## MnV2O4 (I4_1/a), start: r²SCAN
spin-polarised G₀W₀@r2SCAN (with PBEsol+U's spin-orbit coupling added) results
energy separation between spin-up and spin-down conduction band minima from single-shot GW on r2SCAN with SOC: 0.25 eV
position of the lowest empty d state relative to the CBM from r²SCAN-based G₀W₀ with spin-orbit coupling: 0.00 eV

## GaCrV2O6 (R3), start: r²SCAN
spin-polarised G₀W₀@r2SCAN (with PBEsol+U's spin-orbit coupling added) results
energy separation between spin-up and spin-down conduction band minima from single-shot GW on r2SCAN with SOC: 1.34 eV
position of the lowest empty d state relative to the CBM from r²SCAN-based G₀W₀ with spin-orbit coupling: 0.00 eV